1. Sc2Mg3Zn2 (space group Cmmm): r2SCAN formation enthalpy -0.19 eV/atom
2. CaO₆PbS (space group P312, No. 149): PET-MAD-S 1.6 (machine-learned potential) lowest zone-center optical phonon frequency (negative if imaginary) 88.57 cm-1
3. Ca₄O₆Pt (space group R3̄c, No. 167): r2SCAN magnetic moment per atom 0.00 Bohr magnetons per atom
4. BiHo₂Rb₃S₆ (space group C2/m, No. 12): r2SCAN+rVV10 shifted to the HSE06 gap (remark: 4f levels left out) direct optical absorption onset E_onset at 1 μm⁻¹ 3.88 eV, calculated absorption edge offset above Eg 0.37 eV, direct optical absorption onset E_onset at 10 μm⁻¹ 4.01 eV, α at 589 nm (direct transitions only) 0.00 per μm, photovoltaic efficiency limit of a 0.5 μm film from direct optical transitions 0.1 %
5. C₂Hf₃N (space group P3̄m1, No. 164): optB88-vdW D(E) averaged from about 0.4 eV below to about 0.4 eV above EF 0.159 states/eV per atom
6. AsRhTi (space group P6̄2m, No. 189): r2SCAN L* (CIELAB colour) 76, redness (a*) -1, b* 1, CIE 1976 a,b chroma 1
7. Al₂Co₃Zr (space group P4/mmm, No. 123): HSE06 lowest zone-center optical phonon frequency (negative if imaginary) 118.3 cm-1
8. AuKNaSb (space group Pmmn, No. 59), (011) surface: r2SCAN+rVV10 (remark: may be polar) surface energy per unit area 0.51 J m-2
9. Fe3Co4Al (space group P4/mmm): r2SCAN density of states at the Fermi level 0.18 per eV per atom
10. Ga₃La₁₀Sb₃ (space group P6̄2m, No. 189): r2SCAN magnetic moment on the gallium atom -0.06 μB, magnetic moment on the antimony atom -0.03 μB
11. Pd3Pt2Zn (space group Cmmm): r2SCAN L* (CIELAB colour) 87, redness (a*) 1, b* 4, CIE 1976 a,b chroma 4
12. double perovskite DyNbO₆Sr₂: r2SCAN Sr-projected ⟨ωph⟩ 129 cm-1, Dy-projected ⟨ωph⟩ 147 cm-1, Nb-projected ⟨ωph⟩ 251 cm-1, O-projected ⟨ωph⟩ 383 cm-1